With r²SCAN, we obtain for Ge1 O8 Sn3 in #14 a magnetic moment of 0.00 μB per formula unit.
With BEEF-vdW, we obtain for 1T-MnSe2 in P-3m1 (remark: doubtful: it relaxed to a cell whose proportions differ from the given one's by over 8%) a magnetic moment of 2.96 μB per formula unit.
With r²SCAN+rVV10, we obtain for K4LaCe3S8 in R-3m a magnetic moment of 3.00 μB per formula unit.
Calculations on MnNpF7 in Imma with r²SCAN+U yield a magnetic moment of 7.00 μB per formula unit.